DFT results

PbBi2MgTe5 (space group P3m1) / r²SCAN / net magnetic moment: 0.00 μB per formula unit
Cr3Rh2Ir3 (space group Immm) / r²SCAN / total spin moment: 2.21 μB/formula unit
SrFe2SiO6 (space group C2) / PBE+U / total magnetic moment: 0.00 μB per formula unit
RbKBr2 (space group Fm-3m) / r2SCAN0 / magnetic moment: 0.00 μB/formula unit
Sc2Hf4SnSb (space group Amm2) / r²SCAN (remark: the magnetic order is undecided) / total spin moment: 0.57 μB per formula unit
CsCl-type BeCo / LDA / magnetic moment: 0.33 μB/formula unit
Y6C3Te2 (space group R-3m) / r²SCAN (remark: the magnetic order is undecided) / total magnetic moment: 0.36 μB/formula unit
rutile NiF2 / r2SCAN+U / net magnetic moment: 0.00 μB per formula unit
YMg14Mn (space group Amm2) / r²SCAN / net moment per formula unit: 4.22 μB
Mg2As2O7 (space group C2) / r²SCAN / net magnetic moment: 0.00 μB per formula unit
Mg2ZnMnO4 (space group I-42m) / r2SCAN+U / magnetic moment per formula unit: 0.00 μB
SbB3O6 (space group C2) / HSEsol / net magnetic moment: 0.00 μB per formula unit
Th3In2Po3 (space group P4/mmm) / r²SCAN / total magnetic moment: 0.00 μB/formula unit
Hg4Te3Se (space group P-4m2) / r2SCAN+rVV10 / total magnetic moment: 0.00 μB per formula unit
ZnMoO4 (space group P2/c) / rev-vdW-DF2 / magnetic moment: 0.00 μB per formula unit
MnRhIrSi (space group F-43m) / HSE / total spin moment: 5.02 μB/formula unit
Ni3OsIr2Pt2 (space group P4mm) / r²SCAN (remark: the magnetic order is undecided) / net magnetic moment: 2.87 μB/formula unit
Na2GaPuBr6 (space group R3) / r2SCAN+U / total magnetization per formula unit: 5.0 Bohr magnetons
Gd4Pt2Au7Ga7 (space group P-4m2) / r²SCAN / total spin moment per formula unit: 0.00 μB
Y2Ni2Sn (space group P4/mbm) / r²SCAN / magnetic moment: 0.00 μB per formula unit
Tl2MnCr2O6 (space group P21/c) / r2SCAN+rVV10 (remark: the magnetic order is undecided) / magnetic moment: 0.00 μB/formula unit
Ba2BiCl (space group R-3m) / r2SCAN+rVV10 / total magnetic moment per formula unit: 0.00 μB
AuGaCl4 (space group P-42c) / r²SCAN / total magnetic moment: 0.00 μB per formula unit
TlGaSe2 (space group I-4m2) / r2SCAN+rVV10 / net moment per formula unit: 0.00 μB